At the r2SCAN level, Sc₁₂Co₆Bi in Im-3, cubic shows a net magnetic moment of 0.00 μB/formula unit. At the r²SCAN+U level, Cs₂Co₂O₅ in P1, triclinic shows a total magnetic moment per formula unit of 0.00 μB. According to PBE, Rb₂KFeF₆ in Fm-3m, cubic has a magnetic moment per formula unit of 0.00 μB. According to PBEsol, CoFe in Cmmm, orthorhombic has a net magnetic moment of 4.27 μB/formula unit. At the r2SCAN level, TiCoSi in Pnma, orthorhombic shows a total spin moment of 0.83 μB/formula unit. At the r2SCAN level, Rb3Ag2Au5 in Cmmm shows a net moment per formula unit of 0.00 μB. According to WC, HoN in Fm-3m (remark: other calculations of this phase find no net moment) has a total spin moment per formula unit of 4.07 μB. At the r2SCAN level, LiTcP in P4/nmm, tetragonal shows a magnetic moment per formula unit of 0.00 μB.